First-principles data

Boltzmann transport at a constant relaxation time (r²SCAN's bands fitted to HSE06's, with spin-orbit coupling) predicts that BaSe2 (space group C2/c) (temperature: 600, bands: hse06, doping: 19) has a CRTA Seebeck coefficient α at nh = 10¹⁹ cm⁻³ and T = 600 K of 517 uV/K, a m*_cond (10¹⁹ holes/cm³, 600 K) of 1.61 mₑ, a Fermi surface complexity factor at a hole concentration of 10¹⁹ cm⁻³ and 600 K of 2.3, a p-type power factor maximised over carrier concentration at 600 K for a 10 fs scattering time of 28.0 μW/(cm K²), a best-axis power factor S²σ at optimal hole doping at 600 K for a relaxation time of 10 fs of 52.4 μW/(cm K²) and a p-type power factor anisotropy at 600 K (best-axis peak over worst-axis value at the same doping) of 12.2.